{"compound": "double perovskite Sr₂ErMoO₆", "method": "r²SCAN+U", "local magnetic moment on Mo excluding 4f moments [μ_B]": 0.54}